r2SCAN run on monoclinic PtMg8Ge2 (space group C2/m, #12) finished: nearest neighbours (Mg–Pt) = 2.68 Å, nearest neighbours (Mg–Ge) = 2.73 Å
r2SCAN run on Ca4Ag2Ge (space group R-3m) finished: nearest neighbours (Ca–Ag) = 3.13 Å, nearest neighbours (Ca–Ge) = 3.14 Å
r²SCAN+rVV10 run on CeS2Cl2 (space group C2/m) finished: nearest neighbours (S–S) = 2.04 Å, nearest neighbours (Ce–Cl) = 2.72 Å
r2SCAN run on SrPt4ZnSb (space group R-3) finished: nearest neighbours (Pt–Sb) = 2.52 Å, nearest neighbours (Pt–Zn) = 2.62 Å, nearest neighbours (Sr–Zn) = 3.15 Å, nearest neighbours (Sr–Pt) = 3.21 Å
r²SCAN+U run on cubic MnCaRb2F6 (space group Fm-3m, #225) finished: nearest neighbours (Mn–F) = 2.12 Å, nearest neighbours (Ca–F) = 2.23 Å, nearest neighbours (Rb–F) = 3.07 Å
r2SCAN run on orthorhombic ZrO2 (space group Pnma, #62) finished: nearest neighbours (Zr–O) = 2.08 Å
r2SCAN run on orthorhombic CuNiMg2Ge2 (space group Ibam, #72) finished: nearest neighbours (Ni–Ge) = 2.41 Å, nearest neighbours (Cu–Ge) = 2.48 Å, nearest neighbours (Mg–Ge) = 2.75 Å
r2SCAN run on orthorhombic IrRh5 (space group Amm2, #38) finished: nearest neighbours (Rh–Ir) = 2.68 Å, nearest neighbours (Rh–Rh) = 2.68 Å
r2SCAN run on rhombohedral ordered Mg1.5Zn3.5Al (space group R-3m, #166) finished: nearest neighbours (Zn–Zn) = 2.55 Å, nearest neighbours (Zn–Al) = 2.62 Å, nearest neighbours (Mg–Zn) = 2.97 Å, nearest neighbours (Mg–Al) = 3.00 Å
r²SCAN+U run on triclinic MgV4O10·4H2O (space group P-1, #2) finished: nearest neighbours (O–H) = 0.97 Å, nearest neighbours (V–O) = 1.61 Å, nearest neighbours (Mg–O) = 2.01 Å
r²SCAN+rVV10 run on monoclinic PdAgBr5 (space group C2/c, #15) finished: nearest neighbours (Pd–Br) = 2.46 Å, nearest neighbours (Ag–Br) = 2.59 Å
r2SCAN run on Rh4SnSb3 (space group Pm) finished: nearest neighbours (Rh–Sb) = 2.59 Å, nearest neighbours (Rh–Sn) = 2.63 Å